HfZrAu₂ [P4mm], Oᵢ× defect, cell size N_atoms = 32 / DFT (r2SCAN) / density of electronic states g(E) within roughly 0.4 eV on either side of the Fermi level 0.454 states/eV per atom
Y₃ZnAl₂(001) slab [P4/mmm], outermost layer Y, subsurface Al, Y and Al / DFT (r2SCAN) / work function Φ 3.5 eV